Calculated properties

NbVO₄ (P2₁/c, #14) by r2SCAN+U → avg. Bader charge (Nb) 2.86 e, avg. Bader charge (V) 2.00 e, avg. Bader charge (O) -1.22 e
La₈Co₃Pd₂ (C2/m, #12) by r2SCAN meta-GGA → avg. Bader charge (La) 1.01 e, avg. Bader charge (Co) -1.57 e, avg. Bader charge (Pd) -1.67 e
Na₂HPO₄·H₂O (P1̄, #2) by r2SCAN meta-GGA → avg. Bader charge (Na) 0.89 e, avg. Bader charge (H) 0.63 e, avg. Bader charge (P) 3.85 e, avg. Bader charge (O) -1.51 e
Y₆Mg₅Ge (Cmmm, #65) by r2SCAN meta-GGA → avg. Bader charge (Y) 1.08 e, avg. Bader charge (Mg) -0.82 e, avg. Bader charge (Ge) -2.41 e
BaAlV₂O₈ (P3̄m1, #164) by r2SCAN meta-GGA → avg. Bader charge (Ba) 1.68 e, avg. Bader charge (Al) 2.61 e, avg. Bader charge (V) 2.27 e, avg. Bader charge (O) -1.11 e
Sr₂Au₂Al (C2/m, #12) by r2SCAN meta-GGA → avg. Bader charge (Sr) 1.34 e, avg. Bader charge (Au) -1.93 e, avg. Bader charge (Al) 1.18 e
La₂YbSe₄ (I4̄2d, #122) by r2SCAN+rVV10 → avg. Bader charge (La) 1.80 e, avg. Bader charge (Yb) 1.53 e, avg. Bader charge (Se) -1.28 e
CaPdSi (Imm2, #44) by r2SCAN meta-GGA → avg. Bader charge (Ca) 1.37 e, avg. Bader charge (Pd) -1.01 e, avg. Bader charge (Si) -0.37 e
La₂CuZn (Fm3̄m, #225) by r2SCAN meta-GGA → avg. Bader charge (La) 1.18 e, avg. Bader charge (Cu) -1.20 e, avg. Bader charge (Zn) -1.15 e
Cs2Co3S4 (P63/mmc) by r2SCAN meta-GGA → avg. Bader charge (Cs) 0.80 e, avg. Bader charge (Co) 0.58 e, avg. Bader charge (S) -0.84 e
PdAlTe2 (R3m) by r2SCAN+rVV10 → avg. Bader charge (Pd) -1.07 e, avg. Bader charge (Al) 1.93 e, avg. Bader charge (Te) -0.43 e
Sr2Mg(OH)6 (P21/c) by r2SCAN meta-GGA → avg. Bader charge (Sr) 1.65 e, avg. Bader charge (Mg) 1.76 e, avg. Bader charge (O) -1.39 e, avg. Bader charge (H) 0.55 e
Pd2Sn (P63/mmc) by r2SCAN meta-GGA → avg. Bader charge (Pd) -0.38 e, avg. Bader charge (Sn) 0.77 e
ScAgSb2 (P4/nmm) by r2SCAN meta-GGA → avg. Bader charge (Sc) 1.55 e, avg. Bader charge (Ag) -0.13 e, avg. Bader charge (Sb) -0.71 e
CoInCrS₃ (P2₁/m, #11) by r2SCAN meta-GGA → avg. Bader charge (Co) 0.70 e, avg. Bader charge (In) 0.74 e, avg. Bader charge (Cr) 1.37 e, avg. Bader charge (S) -0.94 e
K₂B₂Se₇ (C2/c, #15) by r2SCAN+rVV10 → avg. Bader charge (K) 0.83 e, avg. Bader charge (B) 0.87 e, avg. Bader charge (Se) -0.48 e
La₂Ru₃ (Cmce, #64) by r2SCAN meta-GGA → avg. Bader charge (La) 1.34 e, avg. Bader charge (Ru) -0.89 e
Eu₃InP₃ (Pnma, #62) by r2SCAN+rVV10 → avg. Bader charge (Eu) 1.35 e, avg. Bader charge (In) 0.66 e, avg. Bader charge (P) -1.57 e
Sr₂Pd₂Pt₂P₃ (I4̄m2, #119) by r2SCAN meta-GGA → avg. Bader charge (Sr) 1.43 e, avg. Bader charge (Pd) -0.20 e, avg. Bader charge (Pt) -0.67 e, avg. Bader charge (P) -0.37 e
Ti₂MoRh₉ (P4/mmm, #123) by r2SCAN meta-GGA → avg. Bader charge (Ti) 1.56 e, avg. Bader charge (Mo) 1.06 e, avg. Bader charge (Rh) -0.46 e
V₂CrFe (P4/mmm, #123) by r2SCAN meta-GGA → avg. Bader charge (V) 0.64 e, avg. Bader charge (Cr) -0.31 e, avg. Bader charge (Fe) -0.98 e
La6RhSb2 (P-62m) by r2SCAN+rVV10 → avg. Bader charge (La) 0.93 e, avg. Bader charge (Rh) -2.02 e, avg. Bader charge (Sb) -1.78 e
NbV3O10 (P-4m2) by r2SCAN+rVV10 → avg. Bader charge (Nb) 2.77 e, avg. Bader charge (V) 2.34 e, avg. Bader charge (O) -0.98 e
beta-Tl₄CrI₆ by r2SCAN+U+rVV10 → avg. Bader charge (Tl) 0.60 e, avg. Bader charge (Cr) 1.12 e, avg. Bader charge (I) -0.58 e
Mn₅Sn₇ (I4mm, #107) by r2SCAN meta-GGA → avg. Bader charge (Mn) 0.29 e, avg. Bader charge (Sn) -0.21 e
CaSb₃O₄Br₃ (I4mm, #107) by r2SCAN+rVV10 → avg. Bader charge (Ca) 1.58 e, avg. Bader charge (Sb) 1.87 e, avg. Bader charge (O) -1.31 e, avg. Bader charge (Br) -0.65 e
Au₆InSn (I4/mmm, #139) by r2SCAN meta-GGA → avg. Bader charge (Au) -0.29 e, avg. Bader charge (In) 0.89 e, avg. Bader charge (Sn) 0.85 e
FeRuRh₄ (Pmmm, #47) by r2SCAN meta-GGA → avg. Bader charge (Fe) 0.65 e, avg. Bader charge (Ru) 0.18 e, avg. Bader charge (Rh) -0.21 e
K₂Cu₂PaTe₄ (C2/m, #12) by r2SCAN+rVV10 → avg. Bader charge (K) 0.80 e, avg. Bader charge (Cu) 0.20 e, avg. Bader charge (Pa) 1.87 e, avg. Bader charge (Te) -0.97 e
SnGe₃Te₄ (R3m, #160) by r2SCAN+rVV10 → avg. Bader charge (Sn) 0.67 e, avg. Bader charge (Ge) 0.40 e, avg. Bader charge (Te) -0.47 e
C₁₈H₁₂Dy₂O₁₄ (P1̄, #2) by r2SCAN+rVV10 → avg. Bader charge (Dy) 2.32 e, avg. Bader charge (H) 0.27 e, avg. Bader charge (C) 0.56 e, avg. Bader charge (O) -1.28 e
LiUBr₂Cl₄ (C2, #5) by r2SCAN+rVV10 → avg. Bader charge (Li) 0.91 e, avg. Bader charge (U) 2.43 e, avg. Bader charge (Br) -0.51 e, avg. Bader charge (Cl) -0.58 e